Calculations on ScHf6N8 in Fm-3m, cubic with r²SCAN yield a unit-cell volume of 721.8 Å³ and a number of formula units Z of 4.